Computed values

Formula & Space group & System & Functional & (1+/1−) thermodynamic transition level above the valence band edge [eV] & (1+/1−) thermodynamic transition level below the conduction band edge [eV] \\
\hline
GaAlTe3 & Cc & interstitial H & HSE06 & 0.79 & 0.61 \\